Q: What does PET-OMAD-S (machine-learned potential) give for PbAg3 in Pm-3m?
A: The linear CTE α_avg (300 K) is 23.49 10⁻⁶/K, the Grüneisen γ(300 K) is 2.570, the constant-pressure heat capacity (Cp) at 300 K is 103.76 J/(mol K) and the absolute entropy at 298.15 K is 201.76 J/(mol K).

Q: What does PBEsol give for Hf4Si3GeS4 in I-42m?
A: The linear CTE α_avg (300 K) is 8.011 10⁻⁶/K, the Grüneisen γ(300 K) is 1.551, the constant-pressure heat capacity (Cp) at 300 K is 269.6 J/(mol K) and the absolute entropy at 298.15 K is 312.0 J/(mol K).

Q: What does PBEsol give for fcc Cu?
A: The linear CTE α_avg (300 K) is 14.08 10⁻⁶/K, the Grüneisen γ(300 K) is 2.011, the constant-pressure heat capacity (Cp) at 300 K is 24.25 J/(mol K) and the absolute entropy at 298.15 K is 31.43 J/(mol K).
Measurements on Cu (Fm-3m) find a linear thermal expansion coefficient of 16.5 10⁻⁶/K (fcc, 293 K), a Grüneisen parameter of 1.96 (derived from expansion, compressibility and heat capacity), a heat capacity of 24.5 J/(mol K) (300 K) and a standard entropy of 33.3 J/(mol K) (fcc, 298 K).

Task: estimate the LDA result for CsCl-type TlLa.
Answer: linear CTE α_avg (300 K) 12.15 10⁻⁶/K, Grüneisen γ(300 K) 1.524, constant-pressure heat capacity (Cp) at 300 K 51.28 J/(mol K) and absolute entropy at 298.15 K 110.32 J/(mol K)

Q: What does PBEsol give for rocksalt ZrC in Fm-3m?
A: The linear CTE α_avg (300 K) is 5.453 10⁻⁶/K, the Grüneisen γ(300 K) is 1.583, the constant-pressure heat capacity (Cp) at 300 K is 37.88 J/(mol K) and the absolute entropy at 298.15 K is 32.68 J/(mol K).
In experiments on it, the linear thermal expansion coefficient is 6.82 10⁻⁶/K, the heat capacity is 37.9 J/(mol K) (298 K) and the standard entropy is 33.3 J/(mol K) (cubic, 298 K).

Q: What does PBEsol give for Rb3CsBr4 in Pm-3m?
A: The linear CTE α_avg (300 K) is 40.76 10⁻⁶/K, the Grüneisen γ(300 K) is 1.684, the constant-pressure heat capacity (Cp) at 300 K is 210.00 J/(mol K) and the absolute entropy at 298.15 K is 446.08 J/(mol K).

Task: estimate the PBE result for NbTi2B6 in R-3m.
Answer: linear CTE α_avg (300 K) 5.096 10⁻⁶/K, Grüneisen γ(300 K) 1.398, constant-pressure heat capacity (Cp) at 300 K 139.77 J/(mol K) and absolute entropy at 298.15 K 95.04 J/(mol K)

Task: estimate the PET-OMAD-S (machine-learned potential) result for Ni3RhAl4 in Im-3m.
Answer: linear CTE α_avg (300 K) 12.77 10⁻⁶/K, Grüneisen γ(300 K) 2.079, constant-pressure heat capacity (Cp) at 300 K 183.60 J/(mol K) and absolute entropy at 298.15 K 213.36 J/(mol K)